With r²SCAN, we obtain for Cu₂NiSn (space group P4/mmm) a free-carrier plasma frequency of 7.07 eV, a Fermi velocity vF (rms) of 7.95 ×10⁵ m/s, an electrical resistivity times electron MFP of 7.97 ×10⁻¹⁶ Ω m², a minimum plasma frequency of 6.39 eV, a highest plasma frequency ωp in any direction of 7.38 eV and a product of resistivity and electron mean free path along the most favourable axis of 7.69 ×10⁻¹⁶ Ω m². Calculations on Sc₅Ni₄Ru (space group P4/mmm) with r²SCAN yield a free-carrier plasma frequency of 5.20 eV, a Fermi velocity vF (rms) of 5.30 ×10⁵ m/s, an electrical resistivity times electron MFP of 10.2 ×10⁻¹⁶ Ω m², a minimum plasma frequency of 5.00 eV, a highest plasma frequency ωp in any direction of 5.59 eV and a product of resistivity and electron mean free path along the most favourable axis of 9.22 ×10⁻¹⁶ Ω m². Calculations on Sr₄Pt₂Cu (space group R3̄m) with r²SCAN yield a free-carrier plasma frequency of 2.98 eV, a Fermi velocity vF (rms) of 3.92 ×10⁵ m/s, an electrical resistivity times electron MFP of 23.3 ×10⁻¹⁶ Ω m², a minimum plasma frequency of 2.98 eV, a highest plasma frequency ωp in any direction of 3.00 eV and a product of resistivity and electron mean free path along the most favourable axis of 22.0 ×10⁻¹⁶ Ω m². Calculations on La₄Y₃ (space group Immm) with r²SCAN yield a free-carrier plasma frequency of 2.35 eV, a Fermi velocity vF (rms) of 2.67 ×10⁵ m/s, an electrical resistivity times electron MFP of 25.8 ×10⁻¹⁶ Ω m², a minimum plasma frequency of 1.75 eV, a highest plasma frequency ωp in any direction of 2.94 eV and a product of resistivity and electron mean free path along the most favourable axis of 17.8 ×10⁻¹⁶ Ω m².